## CaMnO(SeO3) (R-3)
r²SCAN+U results
cell volume V (hexagonal axes, Z = 18): 1922 Å³
volume per atom: 15.25 Å³